Computed values

We ran r2SCAN meta-GGA on NaNb3Cl8 (R-3m) and found that its shear modulus is 14.9 GPa, its Young's modulus is 37.4 GPa, its Poisson ratio is 0.26, its density is 3.44 g/cm³, its hydrostatic bulk modulus is 21.0 GPa and its universal anisotropy index is 3.4.

When Be4P2S (I-4m2) is calculated with r2SCAN meta-GGA, the shear modulus is 77 GPa and the Young's modulus is 183 GPa.

When La6Bi3SbSe2 (C2/m) is calculated with r²SCAN+rVV10, the shear modulus is 33.5 GPa, the Young's modulus is 84.7 GPa, the Poisson ratio is 0.26, the density is 7.23 g/cm³, the hydrostatic bulk modulus is 59.8 GPa and the universal anisotropy index is 1.8.

When Cd3PCl3 (P-3m1) is calculated with r²SCAN+rVV10, the shear modulus is 13 GPa and the Young's modulus is 36 GPa.

When Sr2ZnSnN (P21/m) is calculated with r²SCAN+rVV10, the shear modulus is 26.8 GPa, the Young's modulus is 67.8 GPa, the Poisson ratio is 0.27, the density is 4.94 g/cm³, the hydrostatic bulk modulus is 47.9 GPa and the universal anisotropy index is 0.25.

We ran r²SCAN+U on BaMn2V2O8 (R-3) and found that its shear modulus is 38.8 GPa, its Young's modulus is 98.7 GPa, its Poisson ratio is 0.27, its density is 4.58 g/cm³, its hydrostatic bulk modulus is 65.0 GPa and its universal anisotropy index is 0.76.

When clinoenstatite-type magnesium metagermanate is calculated with r²SCAN+U, the shear modulus is 74 GPa and the Young's modulus is 186 GPa.

When Sc4Ru5Ga (P4/mmm) is calculated with r2SCAN meta-GGA, the shear modulus is 67.7 GPa, the Young's modulus is 178 GPa, the Poisson ratio is 0.32, the density is 7.97 g/cm³, the hydrostatic bulk modulus is 161 GPa and the universal anisotropy index is 0.15.